Zn3SnS4 [P4/mmm]
functional: LDA
unit cell volume (8 atoms): 138.8 Å³

MoTiN2 [P63/mmc, no. 194]
functional: PET-OMAD-S (machine-learned potential)
unit cell volume (Z = 2): 76.56 Å³
volume per atom: 9.570 Å³

Al5P4As [I-4, no. 82]
functional: GFN1-xTB (tight binding)
unit cell volume: 428.7 Å³
number of atoms in the cell: 20

Co4Mn4CN [P4/mmm, no. 123]
functional: PBEsol
unit cell volume: 102.2 Å³
number of formula units Z: 1